DFT results

Formula & Space group & Theory & Result \\
\hline
MgZnO$_2$ & No. 8 & SevenNet-0 (machine-learned potential) & unit cell volume 197.2 Å³; number of formula units Z 4 \\
AlB$_2$N$_3$ & No. 119 & PET-MAD-S 1.6 (machine-learned potential) & unit cell volume 87.21 Å³; number of atoms in the cell 12 \\
MgTe & No. 186 & SevenNet-l3i5 (machine-learned potential) & unit cell volume (Z = 4) 276.6 Å³ \\
NiFe & No. 47 & MEAM (force field) & unit cell volume 23.02 Å³; number of formula units Z 1 \\
PdPt & No. 59 & DFT-r2SCAN & unit cell volume 60.52 Å³; number of formula units Z 2 \\
Mo$_4$As$_3$ & No. 12 & DFT-r2SCAN & unit cell volume 444.9 Å³; number of atoms in the cell 28 \\
CePaMoO$_6$ & No. 163 & r2SCAN+U & unit cell volume (Z = 2) 259.9 Å³; volume per atom 14.44 Å³ \\
ZrTiFe2Sb2 & P-4m2 & r2SCAN+rVV10 & unit cell volume 112.1 Å³; number of atoms in the cell 6 \\
Cr$_2$Cd$_2$C & No. 164 & DFT-PBEsol & unit cell volume 67.50 Å³; number of formula units Z 1 \\
Cd$_3$ZnHg$_2$O$_6$ & No. 15 & DFT-PBEsol & unit cell volume (48 atoms) 691.5 Å³ \\
YThSe2 & R-3m & DFT-PBEsol & unit cell volume (hexagonal axes, Z = 3) 289.2 Å³ \\
Al$_3$BP$_3$Sb & No. 156 & BLYP & unit cell volume 175.0 Å³; number of formula units Z 1; volume per atom 21.87 Å³ \\